DFT results

| Formula | Symmetry | Method | Cell volume [Å³] | Number of atoms in the cell |
|---|---|---|---|---|
| Fe$_4$O$_5$ | I4/m | r2SCAN meta-GGA | 204.9 | 18 |